When the (1 0 $\bar{2}$) surface plane of As1 Sb3 Te6 (No. 11) is calculated with DFT-r2SCAN, the adsorption energy of whole CH4 in r2SCAN is -0.06 eV.